Calculated properties

* Li2TiSiO5 (P-1): PBEsol volume of the conventional unit cell 178.9 Å³, number of atoms in the cell 18, volume per atom 9.940 Å³
* AgPdCl<sub>2</sub>F<sub>4</sub> (P-1, triclinic): r2SCAN cell volume V 127.8 Å³, number of atoms in the cell 8
* La<sub>2</sub>InCuSi<sub>2</sub> (P-6m2, hexagonal): SCAN unit cell volume 140.4 Å³, number of atoms in the cell 6, volume per atom 23.40 Å³
* nitrogen(IV) oxide (P2<sub>1</sub>/c, monoclinic): r²SCAN+rVV10 unit-cell volume 142.0 Å³, number of atoms in the cell 12